Simulation summary

| Formula | Space group | System | Method | Bulk modulus B [GPa] | experiment |
|---|---|---|---|---|---|
| thallium(I) telluride | P6₃/mmc, #194 | - | r2SCAN | 17 | - |
| HfRu₆P₄ | P6̄m2, #187 | - | r2SCAN | 266 | - |
| Ti₃C₂N | P3̄m1, #164 | - | r2SCAN | 274 | - |
| Sc₃CoC₄ | Immm, #71 | - | r2SCAN+rVV10 | 187 | - |
| DyRu₃B₂ | P6/mmm, #191 | - | r2SCAN | 239 | - |
| Pd₄PtCu₅ | P4/mmm, #123 | - | r2SCAN | 182 | - |
| In2SnO5 | Pnma | - | r2SCAN | 178 | - |
| C₄H₅EuN₂O₇S | P2₁/c, #14 | - | r2SCAN+rVV10 | 37 | - |
| InRuO4 | P2/c | - | r2SCAN | 188 | - |
| Zr₂Cd₃ | R3̄m, #166 | - | PBEsol | 80 | - |
| Ti₃Ni₄Al₂ | P3̄m1, #164 | - | r2SCAN | 165 | - |
| Ba₂AuZn₃Ge₄ | P4̄m2, #115 | - | r2SCAN | 63 | - |
| NiP2TeO8 | P-1 | - | r2SCAN+U | 22 | - |
| monoclinic CeTaO4 | P21/c | - | r2SCAN+U | 145 | - |
| BaPtAgSn₂ | P4/nmm, #129 | - | r2SCAN | 73 | - |
| ordered Sn₀.₅Ge₀.₅Se | Pmn2₁, #31 | - | r2SCAN+rVV10 | 30 | - |
| rhombohedral bismuth | - | - | r2SCAN | 29 | bulk modulus = 32 GPa (298 K) |
| Mg₂RhCu₃ | P6₃/mmc, #194 | - | r2SCAN | 117 | - |
| V₂Mn₁₂P₇ | P6̄, #174 | - | r2SCAN | 132 | - |
| PdSiSe₃ | C2/m, #12 | - | r2SCAN+rVV10 | 26 | - |
| Mg₅HgSe₄Te₂ | P3m1, #156 | - | SevenNet-0 (machine-learned potential) | 41 | - |
| Ba₅As₂OTe | P4/mmm, #123 | on the lattice of Ba5Sb2OTe | r2SCAN | 27 | - |
| CaFeO₂ | P2₁/m, #11 | - | r2SCAN+U | 128 | - |
| Lu₂Mo₄O₁₅ | P2₁/c, #14 | - | r2SCAN | 51 | - |